Calculated properties

| compound | space group | theory | result |
|---|---|---|---|
| LiSrGaN2 | C2/m | r²SCAN | cell volume 777.6 Å³; number of atoms in the cell 60; volume per atom 12.96 Å³ |
| AgIO3 | Pnma | r²SCAN | volume of the conventional unit cell 308.0 Å³; number of atoms in the cell 20 |
| BaSr3V2O9 | P63/mmc | PBE+U | volume of the unit cell (Z = 2) 475.8 Å³ |
| rock-salt HfN | #225 | r²SCAN | unit cell volume 92.64 Å³; number of atoms in the cell 8 |
| Be3 Hg1 S4 | #65 | r²SCAN | cell volume V (Z = 2) 237.5 Å³ |
| Ni1 P2 Si1 | #2 | r²SCAN | volume of the conventional unit cell (Z = 4) 239.0 Å³ |
| Ta2 Ti1 W1 | #5 | SevenNet-l3i5 (machine-learned potential) | volume of the conventional unit cell (Z = 2) 138.7 Å³ |
| Pd8 Pt4 Sc1 Zr3 | #139 | HSE06 | unit cell volume 508.0 Å³; number of formula units Z 2 |
| Co1 Cu2 Ni3 Sn2 | #69 | r²SCAN+SOC | unit cell volume (Z = 4) 411.7 Å³ |
| Ba1 Ca1 N2 Sb2 | #115 | r²SCAN+SOC | conventional cell volume 132.4 Å³; number of formula units Z 1; volume per atom 22.06 Å³ |
| chalcopyrite ZnGeP₂ | #122 | BEEF-vdW | unit cell volume 331.7 Å³; number of atoms in the cell 16 |
| Fe1 Ge3 O8 | #47 | r²SCAN+U | cell volume V (12 atoms) 114.0 Å³; volume per atom 9.500 Å³ |
| K1 Rh1 Se2 | #164 | r²SCAN | unit-cell volume (4 atoms) 92.49 Å³ |
| Au1 Be1 Cu1 Se4 Si1 | #82 | r²SCANh | cell volume 333.8 Å³; number of formula units Z 2 |
| KLiB2O4 | P21 | HSE06 | cell volume 210.4 Å³; number of formula units Z 2 |
| S5 Se2 Te1 Zr4 | #8 | SCAN+rVV10 | unit cell volume 601.6 Å³; number of formula units Z 2 |
| Mn4 Ni3 O12 Y1 | #204 | r²SCAN | conventional cell volume (Z = 2) 380.8 Å³ |
| Bi2 Ga1 Hf4 Zr2 | #38 | r²SCAN | volume of the unit cell (18 atoms) 399.8 Å³ |
| KSrCuI4 | P21/m | r²SCAN+rVV10 | unit cell volume (Z = 2) 517.3 Å³ |
| Ba1 Hf2 O6 Sn1 | #38 | GGA-PBE | volume of the unit cell (20 atoms) 293.8 Å³ |
| Ba1 Cu3 P1 Se5 | #194 | r²SCAN | conventional cell volume (Z = 2) 499.4 Å³; volume per atom 24.97 Å³ |
| Cu2 La1 P2 | #139 | r²SCAN | volume of the unit cell 170.7 Å³; number of formula units Z 2 |
| BaPdGa | Pnma | r²SCAN | cell volume (Z = 4) 313.0 Å³ |
| Be1 S2 Zn1 | #8 | GGA-PBEsol | cell volume 264.4 Å³; number of atoms in the cell 16; volume per atom 16.53 Å³ |